[r2SCAN+rVV10] amorphous C₆₀H₄₀ (ρ = 1.812 g/cm³) (remark: a learned potential made the glass): p = 5.6 GPa
[r2SCAN+rVV10] C₁₂H₁₆ClN₃O₂S [P-1]: formation energy from the elements = -0.25 eV atom⁻¹
[r2SCAN+rVV10] C14H9Cl3N2OS [P-1]: m*_DOS (electrons) = 9.3 mₑ, effective density of states for electrons at T = 300 K = 7.1e+20 per cm³, CB1–CB2 separation = 0.02 eV, m_h = 30 mₑ, valence band DOS mass = 14 mₑ, N_v at 300 K = 1.3e+21 per cm³
[DFT (r2SCAN)] ZnAu₃ [I4₁/acd]: Drude plasma frequency = 4.65 eV, root-mean-square Fermi velocity = 8.07 ×10⁵ m/s, product of electrical resistivity ρ and carrier mean free path λ = 20.3 ×10⁻¹⁶ Ω m², smallest principal plasma frequency = 4.63 eV, plasma frequency along the direction where it is highest = 4.67 eV, product of bulk resistivity and mean free path (ρ_0λ) along the optimal axis = 19.7 ×10⁻¹⁶ Ω m²
[DFT (r2SCAN)] Sc₂OSe₂ [C2/m]: electron effective mass along a direction 12° from [100] = 0.95 mₑ, electron mass parallel to the b-axis = 1.1 mₑ, effective electron mass at 12° to the ab-plane normal = 2.7 mₑ
[DD-r2SCANH with spin-orbit coupling] xenotime-type lutetium arsenate: smallest vertical gap relative to the band gap E_g, both from DD-r2SCANH = 0.00 eV
[SevenNet-l3i5 (machine-learned potential)] HfScB₄ [Immm]: lowest Γ-point phonon frequency excluding acoustic modes (imaginary reported as negative) = 173.5 1/cm
[r2SCAN+rVV10] Ba2SiTe2S2 [P21/m]: rms displacement of Te along the a axis at 298 K = 0.124 Å, b-axis RMS displacement of Te at 298 K = 0.133 Å, rms displacement of Te along c at 298 K = 0.111 Å, rms displacement of S along the a axis at 298 K = 0.121 Å, b-axis RMS displacement of S at 298 K = 0.101 Å, rms displacement of S along c at 298 K = 0.121 Å
[DFT (r2SCAN)] CuC₂N₈·H₂O [C2/c]: formation energy from the elements = 0.10 eV atom⁻¹
[r2SCAN with HSE06 band edges] CsH₅P₂O₆ [C2/c], vacant H site, Wyckoff site 8f, x = 0.19, y = 0.43, z = 0.4, chemical potentials fixed by the decomposition phases (remark: By its imaginary polar vibration the perfect crystal would distort at 0 K, and these numbers are for the undistorted form): energy of formation for net charge +1 with the electron chemical potential at the VBM = 0.97 eV, energy of formation for net charge 0 with the electron chemical potential at the VBM = 2.98 eV, energy of formation for net charge -1 with the electron chemical potential at the VBM = 4.78 eV
[r2SCAN+rVV10] CaSO4·2H2O [C2/c]: centroid of the Ca-projected phonon DOS = 217 1/cm, centroid of the H-projected phonon DOS = 1671 1/cm, centroid of the S-projected phonon DOS = 688 1/cm, centroid of the O-projected phonon DOS = 462 1/cm
[r2SCAN+rVV10 with HSE06 band edges] magnesium bismuthate (100) [P4₂/mnm]/magnesium cyanamide (01-12) [R-3m] heterostructure: band offset VBM(Bi₂MgO₆) − VBM(MgCN₂) = -1.10 eV, band offset CBM(Bi₂MgO₆) − CBM(MgCN₂) = -5.05 eV